Calculated properties

Q: What does PET-OMat-S (machine-learned potential) give for Hf1 Mn5 O6 (space group P-6) (remark: not the ground state)?
A: The cell volume V (Z = 1) is 150.2 Å³.

Task: estimate the rev-vdW-DF2 result for C3 Ge1 Si2 (space group P3m1).
Answer: unit cell volume 70.10 Å³, number of formula units Z 1 and volume per atom 11.68 Å³

Q: What does DFT (PBEsol) give for Na1 Nb1 O2 (space group P63/mmc)?
A: The unit cell volume (Z = 4) is 174.9 Å³.

Q: What does DFT (PBEsol) give for Cr2 Fe5 (space group I4/mmm)?
A: The volume of the conventional unit cell is 153.0 Å³, the number of formula units Z is 2 and the volume per atom is 10.93 Å³.

Task: estimate the PBE+D3 result for Al2ZnO4 spinel.
Answer: cell volume (Z = 8) 541.7 Å³

Task: estimate the rev-vdW-DF2 result for As1 B2 In2 P3 (space group P3m1).
Answer: unit cell volume 145.1 Å³ and number of atoms in the cell 8

Q: What does DFT (PBE) give for Al2 O6 Pb1 Ti1 (space group P4/mmm)?
A: The unit cell volume is 102.7 Å³, the number of atoms in the cell is 10 and the volume per atom is 10.27 Å³.

Task: estimate the SevenNet-0 (machine-learned potential) result for Zr3Co2Cu (space group P4/mmm).
Answer: conventional cell volume (6 atoms) 99.59 Å³ and volume per atom 16.60 Å³